DFT results

With r2SCAN+rVV10 with HSE06 band edges, we obtain for the hexagonal Zn(0001)/tetragonal BaSrTi2O6(110) [perovskite (100)] interface (remark: this method failed a lab check: a barrier's change between two metals on one substrate) an electron barrier of 1.24 eV and a hole barrier of 2.07 eV.
Calculations on a film of Pd2Ge on SiGe(110) with r2SCAN with HSE06 band edges yield an electron barrier of 0.77 eV and a hole barrier of 0.26 eV.
Calculations on a film of MoSi2 on Ge(001) with r2SCAN with HSE06 band edges yield an electron barrier of 0.68 eV and a hole barrier of -0.03 eV.
With r2SCAN+rVV10 with HSE06 band edges, we obtain for Ru(0001) on Ga2O3(01−12) (corundum structure) an electron barrier of 1.60 eV.
With r2SCAN with HSE06 band edges, we obtain for a film of K on SiGe(110) an electron barrier of 0.79 eV and a hole barrier of 0.24 eV.
With r2SCAN+rVV10 with HSE06 band edges, we obtain for the hexagonal Pd2Ge(11-21)/rhombohedral GeTe(11-20) interface (remark: this method failed a lab check: a barrier's change between two metals on one substrate) an electron barrier of 0.75 eV.
With r2SCAN+rVV10 with HSE06 band edges, we obtain for the D0a TaNi3(001)/tetragonal BiOF(001) interface (remark: this method failed a lab check: a barrier's change between two metals on one substrate) an electron barrier of 0.798 eV and a hole barrier of 3.40 eV.
With r2SCAN with HSE06 band edges, we obtain for a film of Ti3Cu4 on 3C-SiC(001) (remark: this method failed its lab check) an electron barrier of -0.25 eV and a hole barrier of 2.47 eV.
Calculations on CuAl2 on AlN(0001) with r2SCAN with HSE06 band edges (remark: this method failed its lab check) yield an electron barrier of 2.46 eV and a hole barrier of 3.15 eV.
Calculations on the CrB-type NiB(111)/trigonal CdAs2O6(10-11) interface with r2SCAN+rVV10 with HSE06 band edges (remark: this method failed a lab check: a barrier's change between two metals on one substrate) yield an electron barrier of 0.66 eV and a hole barrier of 3.56 eV.
With r2SCAN+rVV10 with HSE06 band edges, we obtain for C(001) (diamond type) with a Na(110) overlayer an electron barrier of 3.84 eV.
With r2SCAN with HSE06 band edges, we obtain for a film of Ti3SiC2 on GaAs(001) (remark: this method failed a lab check: a barrier's change between two contacts on one III–V crystal; this method failed a lab check: a barrier's change between two nitrides or other such compounds on Si or Ge) an electron barrier of 0.382 eV and a hole barrier of 0.843 eV.